Calculated properties

r²SCAN gives Sr2InTaO6 (I4/m) (remark: has imaginary modes) a high-frequency dielectric constant ε∞ of 4.11, a refractive index n of 2.03, a Δn of 0.022, a normal-incidence reflectance below the band gap of 0.115, an αe of 16.3 Å³ per formula unit and a max. polar LO freq. of 752 cm-1.
r²SCAN gives Mg15Hf48BiN16 (Fmm2) a cell volume per atom of 18 A^3/atom.